Calculations on AsScSe in Pnma, No. 62 with r2SCAN meta-GGA yield a formation energy relative to the convex hull of 87 meV per atom, an energy of cohesion of 4.50 eV atom⁻¹ and a ρ of 5.56 g/cm³.
Calculations on O₄SiV₂ in Pnma, No. 62 with r2SCAN+U yield a formation energy relative to the convex hull of 27 meV per atom and a ρ of 4.16 g/cm³.
With r2SCAN+rVV10, we obtain for AgAuF₈Pd₂ in P1̄, No. 2 a formation energy relative to the convex hull of 106 meV per atom, an energy of cohesion of 3.17 eV atom⁻¹, a ρ of 6.71 g/cm³ and an E_form (SOC) of -1.262 eV atom⁻¹.
With r2SCAN meta-GGA, we obtain for CaCeF₈Na₂ in I4̄m2, No. 119 a formation energy relative to the convex hull of 0.0 meV per atom, an energy of cohesion of 5.04 eV atom⁻¹ and a ρ of 3.91 g/cm³.
Calculations on Cs₂DyErSe₄ in P3̄m1, No. 164 with r2SCAN+rVV10 (remark: 4f levels left out) yield a formation energy relative to the convex hull of 0.0 meV per atom and a ρ of 6.03 g/cm³.
With r2SCAN meta-GGA, we obtain for CmZn₃As₃ in R3̄, No. 148 a formation energy relative to the convex hull of 0.0 meV per atom, an energy of cohesion of 3.04 eV atom⁻¹, a ρ of 7.30 g/cm³, a net magnetic moment of 0.00 μB per formula unit and an E_form (SOC) of -0.636 eV atom⁻¹.
Calculations on C₁₀H₉N₃O₂ in P1̄, No. 2 with r2SCAN+rVV10 yield a formation energy relative to the convex hull of 394 meV per atom, an energy of cohesion of 4.93 eV atom⁻¹ and a ρ of 1.50 g/cm³.
Calculations on CoH₅Mg₂ in I4mm, No. 107 with r2SCAN meta-GGA yield a formation energy relative to the convex hull of 12 meV per atom, an energy of cohesion of 2.77 eV atom⁻¹ and a ρ of 2.92 g/cm³. In experiments on CoH5Mg2 (P4/nmm), the density is 2.882 g/cm³.
Calculations on Cl₄F₂K₂Pb in C2/m, No. 12 with r2SCAN+rVV10 yield a formation energy relative to the convex hull of 25 meV per atom, an energy of cohesion of 3.26 eV atom⁻¹, a ρ of 3.54 g/cm³ and an E_form (SOC) of -1.902 eV atom⁻¹.
Calculations on KO₆UV in P2₁/c, No. 14 with r2SCAN meta-GGA yield a formation energy relative to the convex hull of 0.0 meV per atom, an energy of cohesion of 6.03 eV atom⁻¹, a ρ of 4.92 g/cm³ and an E_form (SOC) of -2.932 eV atom⁻¹.
Calculations on Cs4BaPu3O12 in R-3 with r2SCAN+U yield a formation energy relative to the convex hull of 45 meV per atom and a ρ of 7.23 g/cm³.
Calculations on C₁₆H₁₂Cl₄N₂ in P2₁/c, No. 14 with r2SCAN+rVV10 yield a formation energy relative to the convex hull of 312 meV per atom, an energy of cohesion of 4.92 eV atom⁻¹ and a ρ of 1.61 g/cm³.
With r2SCAN meta-GGA, we obtain for NaHF2 in Pnnm a formation energy relative to the convex hull of 0.0 meV per atom, an energy of cohesion of 3.68 eV atom⁻¹ and a ρ of 2.37 g/cm³. In the lab, NaHF2 (R-3m) shows a density of 2.14 g/cm³.
With r2SCAN+rVV10, we obtain for TlAuH2Cl8 in P-1 a formation energy relative to the convex hull of 10 meV per atom, an energy of cohesion of 2.44 eV atom⁻¹, a ρ of 3.86 g/cm³ and an E_form (SOC) of -0.664 eV atom⁻¹.
With r2SCAN meta-GGA, we obtain for Ag₂F₆MgPd in C2/m, No. 12 a formation energy relative to the convex hull of 29 meV per atom, an energy of cohesion of 3.71 eV atom⁻¹ and a ρ of 5.80 g/cm³.
With r2SCAN meta-GGA, we obtain for CaLi₂O₇P₂ in R32, No. 155 a formation energy relative to the convex hull of 58 meV per atom, an energy of cohesion of 5.35 eV atom⁻¹ and a ρ of 2.37 g/cm³.
Calculations on C2H5N3S2 in P21 with r2SCAN+rVV10 yield a formation energy relative to the convex hull of 71 meV per atom, an energy of cohesion of 4.14 eV atom⁻¹ and a ρ of 1.73 g/cm³.
Calculations on Ag3CuI4 in I-42m with r2SCAN+rVV10 yield a formation energy relative to the convex hull of 26 meV per atom, an energy of cohesion of 2.66 eV atom⁻¹, a ρ of 5.73 g/cm³ and an E_form (SOC) of -0.209 eV atom⁻¹.
Calculations on As₂Co₃O₈ in P2₁/c, No. 14 with r2SCAN+U yield a formation energy relative to the convex hull of 10 meV per atom and a ρ of 4.89 g/cm³. In experiments on it, the density is 5.2 g/cm³ (single crystal, X-ray density, X-ray diffraction).
With r2SCAN+U, we obtain for CoO₆RbTe in P312, No. 149 a formation energy relative to the convex hull of 104 meV per atom, a ρ of 4.36 g/cm³ and an E_form (SOC) of -1.117 eV atom⁻¹.
Calculations on Ba₅InSe₆ in C2/m, No. 12 with r2SCAN+rVV10 yield a formation energy relative to the convex hull of 99 meV per atom, an energy of cohesion of 4.51 eV atom⁻¹ and a ρ of 5.12 g/cm³.
Calculations on CsSe₅UY in Cmcm, No. 63 with r2SCAN+rVV10 yield a formation energy relative to the convex hull of 0.0 meV per atom, an energy of cohesion of 4.73 eV atom⁻¹, a ρ of 5.82 g/cm³ and an E_form (SOC) of -1.646 eV atom⁻¹.
Calculations on PbPu(HF2)2F4 in C2/m with r2SCAN meta-GGA yield a formation energy relative to the convex hull of 56 meV per atom, an energy of cohesion of 4.25 eV atom⁻¹, a ρ of 5.83 g/cm³ and an E_form (SOC) of -2.744 eV atom⁻¹.
Calculations on S₃TbYb in Cmcm, No. 63 with r2SCAN meta-GGA (remark: 4f levels left out) yield a formation energy relative to the convex hull of 34 meV per atom, a ρ of 6.36 g/cm³, a total magnetic moment without the Tb 4f contribution of 0.00 μB per formula unit and an E_form (SOC) of -2.221 eV atom⁻¹.